Calculated properties

ordered PbS0.5Te0.5 [I-42d] / DD-RSH-CAM / calculated band gap Eg: 1.16 eV
KBiSTe [R3m], R3m configuration, 33% heteroatomic pairs / LDA (remark: doubtful: a label or description may not fit the structure that was computed) / calculated band gap Eg: 1.44 eV
Cr2WO6 [P-31m] / HSE06 / calculated band gap Eg: 2.91 eV
FeSnRuO6 [P4_2nm] / HSE06 / calculated band gap Eg: 1.29 eV
ordered Ta0.5Nb1.5PN [Cm] / MS0 / calculated band gap Eg: 0.00 eV
ordered K0.5Na0.5TaO3 [Amm2], ε_biax = -1.5% in the (100) plane / HSE06@PBE / calculated band gap Eg: 4.03 eV
Pt3SnO8 [P2_1/c] / r2SCANh / calculated band gap Eg: 1.72 eV
YZrPSe [R3m] / HISS / calculated band gap Eg: 0.00 eV
GdAt2Br [C2/m] / HSE06 / calculated band gap Eg: 3.09 eV
Ga4N3P [P-43m], same cell size and shape as Al4N3P / r2SCANh / calculated band gap Eg: 0.75 eV
ordered GaSe0.5S0.5 [R3m], ε_biax = +2% in the (0001) plane / r2SCAN0 / calculated band gap Eg: 2.62 eV
Li10Zn4O9 [P4_2/nmc] / SG4 / calculated band gap Eg: 2.38 eV
C26H16Te2 [P2_1/c] / r2SCAN0 / calculated band gap Eg: 3.45 eV
Y4ScSb5 [I4/m] / HSE06 / calculated band gap Eg: 0.00 eV
Pt2CoAl [P4/mmm] / r²SCAN / calculated band gap Eg: 0.00 eV
Ba2VBr6 [P2_1/c] / HSE06 / calculated band gap Eg: 4.27 eV
Tl4BaS7 [Pmn2_1] / r²SCAN / calculated band gap Eg: 1.18 eV
InGa3P3As [R3m] / HSE06 / calculated band gap Eg: 1.20 eV
Co2AgAl3 [P4/mmm], (110) surface, 10.0 Å film / HSE06 / calculated band gap Eg: 0.00 eV
MgInBr3 [Pnma] / HSE06@PBE / calculated band gap Eg: 2.60 eV
NaLi5Br6 [C2/m] / HSE06 / calculated band gap Eg: 6.00 eV
SrGe2I6 [C2/m], +2% biaxial strain in the (001) plane / GW (G0W0 from r2SCAN) / calculated band gap Eg: 3.34 eV
Ba3AgAu3 [Imm2] / r²SCAN / calculated band gap Eg: 0.00 eV
Co3MoN4 [R3m] / r²SCAN / calculated band gap Eg: 0.00 eV